r2SCAN run on Cd1 Pd2 Zn1 in I4/mmm finished: unit cell volume (8 atoms) = 123.9 Å³
PBEsol run on Zr4CuAuSe8 in F-43m finished: unit-cell volume = 1305 Å³, number of formula units Z = 4, volume per atom = 23.30 Å³
SevenNet-l3i5 (machine-learned potential) run on Na2TaNbO6 in Pmm2 finished: conventional cell volume = 128.5 Å³, number of formula units Z = 1
r2SCAN+rVV10 run on Mo1 Te4 W1 in Cmm2 finished: cell volume = 317.2 Å³, number of formula units Z = 2
r2SCAN run on Mn2 Sn2 Sr5 Te3 in I4/mmm finished: unit-cell volume = 796.3 Å³, number of formula units Z = 2, volume per atom = 33.18 Å³
MACE-MPA-0 (machine-learned potential) run on Ga1 In1 Sc1 Zn1 in Pmmm finished: cell volume V (Z = 1) = 75.60 Å³
r2SCAN run on Bi1 O3 Sb1 in P21/c finished: volume of the unit cell (20 atoms) = 334.8 Å³
PBEsol run on HfNb2N3 in P-6m2 finished: unit-cell volume = 128.9 Å³, number of formula units Z = 2